First-principles data

Formula  Symmetry  Theory  Result
PdRhSc2  P4/mmm  MACE-MPA-0 (machine-learned potential)  volume of the unit cell 69.76 Å³; number of atoms in the cell 4
Si3P2H6  I213  r²SCAN  volume of the unit cell (Z = 4) 975.0 Å³